Computed values

Calculations on ThMnGeO in P4/nmm with r2SCAN+rVV10 yield a conventional cell volume of 140.0 Å³ and a number of atoms in the cell of 8.
Calculations on NbMoGaC in P-3m1 with DFT-r2SCAN yield a unit-cell volume of 110.6 Å³, a number of atoms in the cell of 8 and a volume per atom of 13.83 Å³.
With DFT-r2SCAN, we obtain for VNi6Si in P4/mmm a conventional cell volume (Z = 1) of 85.12 Å³.
With DFT-r2SCAN, we obtain for MgHg4SeTe4 in Imm2 a volume of the unit cell of 673.8 Å³, a number of formula units Z of 2 and a volume per atom of 33.69 Å³.
Calculations on TlCu3Te3 in R-3 with DFT-r2SCAN yield a cell volume V (hexagonal axes, Z = 6) of 1111 Å³.
Calculations on ordered Ba0.5Sr0.5TiO3 in Pmm2 with rigid-ion Morse (force field) (remark: doubtful) yield a unit cell volume (10 atoms) of 124.5 Å³.
Calculations on thallium fluorosilicate (Tl2SiF6) in Fm-3m with DFT-PBEsol yield a cell volume V of 598.4 Å³ and a number of formula units Z of 4.
With MACE-MPA-0 (machine-learned potential), we obtain for Nb2TiVSi4 in Pmm2 (remark: doubtful: it relaxed to a cell whose proportions differ from the given one's by over 8%) a unit cell volume of 119.5 Å³ and a number of atoms in the cell of 8.
With DFT-r2SCAN, we obtain for NaC in Immm a unit cell volume (Z = 4) of 140.3 Å³ and a volume per atom of 17.54 Å³.
Calculations on zinc-blende indium monoantimonide with SCAN yield a unit cell volume (8 atoms) of 275.9 Å³.
Calculations on TmIn3 in Pm-3m with DFT-HSE06 yield a volume of the unit cell of 96.84 Å³ and a number of atoms in the cell of 4.
Calculations on Sc2InAl3N6 in P-3m1 with DFT-HSE06 yield a volume of the unit cell (12 atoms) of 119.7 Å³ and a volume per atom of 9.973 Å³.
Calculations on MoRuCo in P63/mmc with vdW-DF2 yield a unit cell volume (Z = 2) of 85.16 Å³ and a volume per atom of 14.19 Å³.
With DFT-PBEsol, we obtain for Ba2AgPd3Zn4 in C222 a unit-cell volume (Z = 2) of 414.5 Å³.
Calculations on Ba7HgAl16O32 in P1 with DFT-r2SCAN yield a cell volume of 827.1 Å³ and a number of formula units Z of 1.
Calculations on ordered In0.5Ga0.5P0.5Sb0.5 in Pmm2 with DFT-PBE yield a unit-cell volume (4 atoms) of 112.4 Å³.